Calculations on Hf4MoZn3 (P4/mmm, No. 123) with r2SCAN yield a states at Fermi level with spin-orbit coupling of 0.52 per eV per atom.
With r2SCAN, we obtain for Pd7Cu2Au3 (Fmmm, No. 69) a states at Fermi level with spin-orbit coupling of 0.64 per eV per atom.
Calculations on NiRhTe6 (R-3) with r2SCAN yield a states at Fermi level with spin-orbit coupling of 0.59 per eV per atom.
With r2SCAN, we obtain for Cu2Au5Ga2 (C2/m, No. 12) a states at Fermi level with spin-orbit coupling of 0.27 per eV per atom.
Calculations on Ba2Au2Sb (C2/m, No. 12) with r2SCAN+rVV10 yield a states at Fermi level with spin-orbit coupling of 0.40 per eV per atom.
Calculations on ScPd9Au2 (P4/mmm) with r2SCAN yield a states at Fermi level with spin-orbit coupling of 0.91 per eV per atom.
With r2SCAN, we obtain for NiIr6Ga5 (Immm, No. 71) a states at Fermi level with spin-orbit coupling of 0.27 per eV per atom.
Calculations on Fe3Sn7 (Im-3m, No. 229) with r2SCAN yield a states at Fermi level with spin-orbit coupling of 0.62 per eV per atom.